Simulation summary

Q: What does vdW-DF-cx give for H3 Li1 O6 Se2 (Pc)?
A: The volume of the unit cell is 256.6 Å³, the number of atoms in the cell is 24 and the volume per atom is 10.69 Å³.

Task: estimate the r2SCAN result for Ir4 Rh1 (R3̄m).
Answer: volume of the conventional unit cell (hexagonal axes) 211.6 Å³, number of atoms in the cell 15 and volume per atom 14.11 Å³

Q: What does PET-OMat-S (machine-learned potential) give for Bi8 Pd1 Rh2 Zn1 (I4/mmm)?
A: The cell volume V (24 atoms) is 641.8 Å³ and the volume per atom is 26.74 Å³.

Q: What does r2SCAN give for Cd2 O6 Sc1 Ta1 (P2₁/c)?
A: The cell volume V is 239.2 Å³ and the number of formula units Z is 2.

Task: estimate the MACE-MPA-0 (machine-learned potential) result for GaAlIn2O6 (Cm).
Answer: cell volume V 240.2 Å³ and number of formula units Z 2

Task: estimate the HSE06+D3 result for S2 W1 (P6̄2c).
Answer: unit cell volume 734.6 Å³ and number of formula units Z 14

Task: estimate the PBEsol result for Ba2RuCdN (P4/mmm).
Answer: volume of the unit cell 124.7 Å³ and number of atoms in the cell 5

Q: What does r2SCAN give for Bi1 Ca1 N1 (Pmmn)?
A: The conventional cell volume (Z = 2) is 130.9 Å³ and the volume per atom is 21.81 Å³.

Q: What does r2SCAN+U give for B1 Cr1 O7 V1 (P1)?
A: The unit cell volume (10 atoms) is 145.9 Å³.

Q: What does PBEsol give for Ge2 Si1 Sn1 (P4̄m2)?
A: The cell volume V is 205.8 Å³, the number of formula units Z is 2 and the volume per atom is 25.73 Å³.

Task: estimate the r2SCAN result for Ag2ZnIn2S5 (Cm).
Answer: unit cell volume 469.4 Å³, number of atoms in the cell 20 and volume per atom 23.47 Å³

Q: What does LDA give for In1 Ir2 Sc1 (Fm3̄m)?
A: The conventional cell volume is 252.7 Å³, the number of atoms in the cell is 16 and the volume per atom is 15.79 Å³.

Q: What does r2SCAN give for Pt6 Sc1 Zr1 (P4/mmm)?
A: The cell volume V (8 atoms) is 128.0 Å³.

Q: What does r2SCAN give for B1 La1 Li2 O4 (I4̄2m)?
A: The cell volume V is 158.4 Å³ and the number of atoms in the cell is 16.

Q: What does r2SCAN+rVV10 give for Co4 Ge4 K2 La1 (I4/mmm)?
A: The conventional cell volume is 438.5 Å³ and the number of atoms in the cell is 22.

Q: What does r2SCAN give for BaIr2Sb2 (P21/m)?
A: The unit cell volume (Z = 2) is 232.5 Å³.